Simulation summary

DFT (r2SCAN) run on SrInGa3 [Cmcm] finished: real dielectric function ε1(633 nm) = -0.43, imaginary part of the dielectric function at 633 nm = 29
DFT (r2SCAN) run on ScAl [Pbam] finished: real dielectric function ε1(633 nm) = -0.16, imaginary part of the dielectric function at 633 nm = 23
DFT (r2SCAN) run on face-centered cubic actinium finished: real dielectric function ε1(633 nm) = -7.4, imaginary part of the dielectric function at 633 nm = 15
DFT (r2SCAN) run on ordered VW₀.₂₅Mo₀.₇₅ [Pmmm, no. 47] finished: real dielectric function ε1(633 nm) = -0.46, imaginary part of the dielectric function at 633 nm = 27
r2SCAN+U run on Ra₂AmWO₆ [Fm3̄m, no. 225] finished: real dielectric function ε1(633 nm) = 1.3, imaginary part of the dielectric function at 633 nm = 0.01
DFT (r2SCAN) run on Bi₂ZrF₁₁ [Ibam, no. 72] finished: real dielectric function ε1(633 nm) = 1.7, imaginary part of the dielectric function at 633 nm = 0.71
DFT (r2SCAN) run on Ni4Sb3Se5 [R3] finished: real dielectric function ε1(633 nm) = 5.1, imaginary part of the dielectric function at 633 nm = 23
DFT (r2SCAN) run on CaRhPdIn [F4̄3m, no. 216] finished: real dielectric function ε1(633 nm) = -3.6, imaginary part of the dielectric function at 633 nm = 14